First-principles data

r2SCAN gives CaPt2B (calcium platinum boride) [P6_222] a mean Bader basin volume (Ca) of 12.3 Å³, a mean Bader basin volume (Pt) of 22.5 Å³ and a mean Bader basin volume (B) of 7.8 Å³. r2SCAN gives YbReN3 (ytterbium rhenium nitride) [C2/c] a mean Bader basin volume (Yb) of 14.1 Å³, a mean Bader basin volume (Re) of 13.1 Å³ and a mean Bader basin volume (N) of 15.7 Å³.